DFT results

* tetragonal GeO2(100)/monoclinic Al2O3(100) heterostructure: r²SCAN+rVV10 with HSE06 band edges valence offset (film less substrate) -0.854 eV, conduction offset (film less substrate) -3.74 eV